Computed values

At the PBEsol+U level, tetragonal CaCu2O2 in I4_1/amd shows a unit cell volume of 255.6 Å³ and a number of formula units Z of 4. According to HSE, Sr15PdTi16O48 in I4mm has a unit cell volume of 1920 Å³ and a number of formula units Z of 2. At the r²SCAN level, monoclinic PuGeF7 in P2_1 shows a cell volume of 259.9 Å³, a number of atoms in the cell of 18 and a volume per atom of 14.44 Å³. According to r²SCAN, orthorhombic MgIrCuZn in Pmmm has a unit cell volume of 55.12 Å³ and a number of formula units Z of 1.